1. K3TlF4 (Amm2): r2SCAN shifted to the HSE06 gap with spin–orbit coupling n(0) 1.61, electronic contribution to the dielectric constant 2.59, refractive index at 589 nm 1.64, optical anisotropy Δn in the long-wavelength limit 0.002, birefringence (λ = 589 nm) 0.003, νd 26
2. ScZr3F15 (No. 167): r2SCAN shifted to the HSE06 gap n(0) 1.58, electronic contribution to the dielectric constant 2.50, refractive index at 589 nm 1.59, optical anisotropy Δn in the long-wavelength limit 0.005, birefringence (λ = 589 nm) 0.005, νd 74
3. (H3O)LiSO4 (No. 33): r2SCAN shifted to the HSE06 gap n(0) 1.51, electronic contribution to the dielectric constant 2.28, refractive index at 589 nm 1.52, optical anisotropy Δn in the long-wavelength limit 0.040, birefringence (λ = 589 nm) 0.041, νd 88
4. Na2NiAlF7 (Imma): r2SCAN+U shifted to the HSE06 gap n(0) 1.39, electronic contribution to the dielectric constant 1.94, refractive index at 589 nm 1.40, optical anisotropy Δn in the long-wavelength limit 0.005, birefringence (λ = 589 nm) 0.006, νd 98
5. C7H10FO7PS (No. 2): r2SCAN+rVV10 shifted to the HSE06 gap n(0) 1.68, electronic contribution to the dielectric constant 2.83, refractive index at 589 nm 1.71, optical anisotropy Δn in the long-wavelength limit 0.206, birefringence (λ = 589 nm) 0.233, νd 33
6. LiCuIn2Te4 (No. 82): r2SCAN+rVV10 shifted to the HSE06 gap n(0) 2.86, electronic contribution to the dielectric constant 8.18, refractive index at 589 nm 3.45, optical anisotropy Δn in the long-wavelength limit 0.054, birefringence (λ = 589 nm) 0.124, threshold energy for direct absorption of 1 per micrometer 1.61 eV
7. Cu2NpCl6 (P21/c): r2SCAN+rVV10 shifted to the HSE06 gap n(0) 2.08, electronic contribution to the dielectric constant 4.31, refractive index at 589 nm 2.36, optical anisotropy Δn in the long-wavelength limit 0.221, birefringence (λ = 589 nm) 0.495, threshold energy for direct absorption of 1 per micrometer 2.27 eV
8. CuHfNS (No. 166): r2SCAN shifted to the HSE06 gap n(0) 2.80, electronic contribution to the dielectric constant 7.82, refractive index at 589 nm 2.96, optical anisotropy Δn in the long-wavelength limit 0.155, birefringence (λ = 589 nm) 0.188, threshold energy for direct absorption of 1 per micrometer 3.45 eV
9. C19H16ClNO (P-1): r2SCAN+rVV10 shifted to the HSE06 gap n(0) 1.92, electronic contribution to the dielectric constant 3.70, refractive index at 589 nm 2.07, optical anisotropy Δn in the long-wavelength limit 0.482, birefringence (λ = 589 nm) 0.716, threshold energy for direct absorption of 1 per micrometer 2.83 eV
10. KTl2F8 (No. 12): r2SCAN shifted to the HSE06 gap n(0) 1.68, electronic contribution to the dielectric constant 2.83, refractive index at 589 nm 1.73, optical anisotropy Δn in the long-wavelength limit 0.220, birefringence (λ = 589 nm) 0.272, νd 17
11. YPS4 (P21/c): r2SCAN+rVV10 shifted to the HSE06 gap n(0) 2.28, electronic contribution to the dielectric constant 5.22, refractive index at 589 nm 2.38, optical anisotropy Δn in the long-wavelength limit 0.132, birefringence (λ = 589 nm) 0.155, νd 18
12. CsLiSnAs2 (No. 12): r2SCAN+rVV10 shifted to the HSE06 gap n(0) 2.88, electronic contribution to the dielectric constant 8.27, refractive index at 589 nm 3.04, optical anisotropy Δn in the long-wavelength limit 0.426, birefringence (λ = 589 nm) 0.275, threshold energy for direct absorption of 1 per micrometer 0.81 eV
13. K2Fe(HPO4)(H2PO4)F2 (No. 4): r2SCAN+U shifted to the HSE06 gap n(0) 1.57, electronic contribution to the dielectric constant 2.48, refractive index at 589 nm 1.59, optical anisotropy Δn in the long-wavelength limit 0.048, birefringence (λ = 589 nm) 0.052, νd 43
14. KLiMnSe2 (No. 119): r2SCAN shifted to the HSE06 gap n(0) 2.14, electronic contribution to the dielectric constant 4.58, refractive index at 589 nm 2.25, optical anisotropy Δn in the long-wavelength limit 0.091, birefringence (λ = 589 nm) 0.123, νd 13
15. Cs2SbH (Pnma): r2SCAN+rVV10 shifted to the HSE06 gap n(0) 2.02, electronic contribution to the dielectric constant 4.07, refractive index at 589 nm 2.40, optical anisotropy Δn in the long-wavelength limit 0.054, birefringence (λ = 589 nm) 0.161, threshold energy for direct absorption of 1 per micrometer 2.11 eV
16. C14H16Cl2N4O4 (No. 15): r2SCAN+rVV10 shifted to the HSE06 gap n(0) 1.76, electronic contribution to the dielectric constant 3.10, refractive index at 589 nm 1.81, optical anisotropy Δn in the long-wavelength limit 0.242, birefringence (λ = 589 nm) 0.283, νd 21